1. La3SbO3 (C2/m): r2SCAN phonon contribution to the entropy (T = 50 K) 25.9 J/(mol K), phonon contribution to the entropy (T = 100 K) 77.7 J/(mol K), phonon contribution to the entropy (T = 200 K) 161.7 J/(mol K), phonon contribution to the entropy (T = 298 K) 221.9 J/(mol K), phonon contribution to the entropy (T = 600 K) 337.4 J/(mol K), phonon contribution to the entropy (T = 1000 K) 424.9 J/(mol K)
2. CaMnO3 (calcium manganese oxide) (R-3): r²SCAN+U phonon contribution to the entropy (T = 50 K) 3.5 J/(mol K), phonon contribution to the entropy (T = 100 K) 16.0 J/(mol K), phonon contribution to the entropy (T = 200 K) 51.0 J/(mol K), phonon contribution to the entropy (T = 298 K) 84.0 J/(mol K), phonon contribution to the entropy (T = 600 K) 158.0 J/(mol K), phonon contribution to the entropy (T = 1000 K) 218.5 J/(mol K)
3. CrSnMoO6 (chromium tin molybdenum oxide) (P4_2nm): r²SCAN+U phonon contribution to the entropy (T = 50 K) 4.5 J/(mol K), phonon contribution to the entropy (T = 100 K) 25.2 J/(mol K), phonon contribution to the entropy (T = 200 K) 84.6 J/(mol K), phonon contribution to the entropy (T = 298 K) 142.2 J/(mol K), phonon contribution to the entropy (T = 600 K) 272.7 J/(mol K), phonon contribution to the entropy (T = 1000 K) 380.7 J/(mol K)
4. (H3O)BF4 (P-1): r²SCAN+rVV10 phonon contribution to the entropy (T = 50 K) 15.3 J/(mol K), phonon contribution to the entropy (T = 100 K) 43.2 J/(mol K), phonon contribution to the entropy (T = 200 K) 94.5 J/(mol K), phonon contribution to the entropy (T = 298 K) 137.7 J/(mol K), phonon contribution to the entropy (T = 600 K) 237.6 J/(mol K), phonon contribution to the entropy (T = 1000 K) 327.6 J/(mol K)